Crystal & Theory & Result \\
\hline
cubic BeS(110)/half-Heusler LiZnN(110) stack & r²SCAN+rVV10 with HSE06 band edges & valence band offset (BeS relative to LiZnN) -0.450 eV; conduction band offset (BeS relative to LiZnN) 1.73 eV \\
spinel ZnAl$_{2}$S$_{4}$(100)/rhombohedral Al$_{2}$O$_{3}$(01-12) stack & r²SCAN+rVV10 with HSE06 band edges & valence band offset (ZnAl$_{2}$S$_{4}$ relative to Al$_{2}$O$_{3}$) 2.32 eV; conduction band offset (ZnAl$_{2}$S$_{4}$ relative to Al$_{2}$O$_{3}$) -2.47 eV \\
C2/m Lu2Si2O7(110) on P-3m1 MgBr2(0001) & r²SCAN+rVV10 with HSE06 band edges & valence band offset (Lu$_{2}$Si$_{2}$O$_{7}$ relative to MgBr$_{2}$) 0.06 eV; conduction band offset (Lu$_{2}$Si$_{2}$O$_{7}$ relative to MgBr$_{2}$) 1.33 eV \\
P-3m1 Ge2As2Te5(0001) on Fm-3m HfO2(111) & r²SCAN+rVV10 with HSE06 band edges & valence band offset (Ge$_{2}$As$_{2}$Te$_{5}$ relative to HfO$_{2}$) 3.06 eV; conduction band offset (Ge$_{2}$As$_{2}$Te$_{5}$ relative to HfO$_{2}$) -1.92 eV \\
I-42d SiO2(001) on Cmmm CdUO4(010) & r²SCAN+rVV10 with HSE06 band edges & valence band offset (SiO$_{2}$ relative to CdUO$_{4}$) -1.45 eV; conduction band offset (SiO$_{2}$ relative to CdUO$_{4}$) 2.87 eV \\
Pnma YF3(101) on P-3m1 La2O3(0001) & r²SCAN+rVV10 with HSE06 band edges & valence band offset (YF$_{3}$ relative to La$_{2}$O$_{3}$) -3.70 eV; conduction band offset (YF$_{3}$ relative to La$_{2}$O$_{3}$) 1.34 eV \\
cubic Si(111)/hexagonal MoTe$_{2}$(0001) stack & r²SCAN+rVV10 with HSE06 band edges & valence band offset (Si relative to MoTe$_{2}$) -0.0754 eV; conduction band offset (Si relative to MoTe$_{2}$) -0.168 eV \\
Fm-3m CeO2(111) on Fm-3m LiF(100) & r²SCAN+rVV10 with HSE06 band edges & valence band offset (CeO$_{2}$ relative to LiF) 2.60 eV; conduction band offset (CeO$_{2}$ relative to LiF) -5.77 eV \\
tetragonal BaS$_{3}$(001)/monoclinic HfZrO$_{4}$(001) [ferroelectric hafnia (100)] stack & r²SCAN+rVV10 with HSE06 band edges & valence band offset (BaS$_{3}$ relative to HfZrO$_{4}$) 1.85 eV; conduction band offset (BaS$_{3}$ relative to HfZrO$_{4}$) -1.42 eV \\
P42/mnm MgF2(100) on Pm-3m BaSnO3(100) & r²SCAN+rVV10 with HSE06 band edges & valence band offset (MgF$_{2}$ relative to BaSnO$_{3}$) -3.26 eV; conduction band offset (MgF$_{2}$ relative to BaSnO$_{3}$) 3.79 eV \\
cubic Mg$_{2}$Sn(111)/tetragonal InGaAs$_{2}$(100) [zincblende (110)] stack & r²SCAN+rVV10 with HSE06 band edges & valence band offset (Mg$_{2}$Sn relative to InGaAs$_{2}$) 0.62 eV; conduction band offset (Mg$_{2}$Sn relative to InGaAs$_{2}$) 0.10 eV \\
trigonal MgBr$_{2}$(0001)/hexagonal LaSeF(0001) stack & r²SCAN+rVV10 with HSE06 band edges & valence band offset (MgBr$_{2}$ relative to LaSeF) -3.27 eV; conduction band offset (MgBr$_{2}$ relative to LaSeF) -0.260 eV \\